First-principles data

compound & space group & case & theory & remark & result & experiment \\
\hline
Ba$_{5}$Si$_{2}$N$_{6}$ & P2$_{1}$2$_{1}$2$_{1}$, #19 & antisite N on the Si sublattice, site 4a at 0.19 0.38 0.15 & r²SCAN with HSE06 band edges & - & zero-phonon transition energy for electron capture by the q = 0 defect 1.39 eV; lattice reorganization energy λ (e⁻ capture, initial q = 0) 0.59 eV; mean phonon energy ħω for electron capture at q = 0 55 meV; HR factor S, lower limit (e⁻ capture, charge state 0) 10.6; peak emission energy E$_{em}$ for electron capture at charge 0 (if radiative) 0.80 eV & - \\
Cu$_{3}$MoN$_{4}$ & Pmn2$_{1}$, #31 & - & PET-OMat-S (machine-learned potential) & - & frequency of the lowest Γ-point optical mode (negative values denote imaginary frequencies) 77.24 cm-1 & - \\
ZnGe2Br6 & C2/c & - & r²SCAN+rVV10 & - & ΔE$_{hull}$ 26 meV/atom; energy of cohesion 2.76 eV atom⁻¹; volumetric mass density 4.25 g cm⁻³ & - \\
inverse spinel Zn2SnO4 & Imma & electrons & r²SCAN+SOC & - & thermoelectric power at 300 K and a carrier density of 1e+18 cm⁻³ -314 uV/K; thermoelectric power at 300 K and a carrier density of 1e+19 cm⁻³ -136 uV/K; thermoelectric power at 300 K and a carrier density of 1e+20 cm⁻³ -36 uV/K & - \\
Si$_{0.7}$Al$_{0.3}$O$_{0.74}$N$_{0.74}$ on ML MoS$_{2}$ & - & - & dielectric-dependent PBE0 & a learned potential made the glass; this method failed its lab check & calculated insulator band gap 5.961 eV & - \\
zircon-type LuVO$_{4}$ & - & interstitial H, in the growth that favours it most & r²SCAN with HSE06 band edges & - & formation energy with the Fermi level at midgap 0.20 eV & - \\
ThWB$_{4}$ & Cmmm, #65 & - & r²SCAN & - & elastic shear modulus 200 GPa; elastic modulus 467 GPa; Poisson's ratio σ 0.17; volumetric mass density 11.2 g cm⁻³; hydrostatic bulk modulus 235 GPa; universal elastic anisotropy index 0.15 & density 11.25 g/cm³ (X-ray density, X-ray diffraction) \\
La$_{8}$CoRhPd$_{2}$ & P2/m, #10 & - & r²SCAN & - & average QTAIM atomic volume of La 29.8 Å³; average QTAIM atomic volume of Co 28.4 Å³; average QTAIM atomic volume of Rh 35.6 Å³; average QTAIM atomic volume of Pd 37.8 Å³ & - \\